{"formula": "Sm3AuO6", "sg": "P-1", "xc": "r2SCANh", "crystal density [g/cm3]": 8.60, "energy above the convex hull of competing phases [meV/atom]": -13}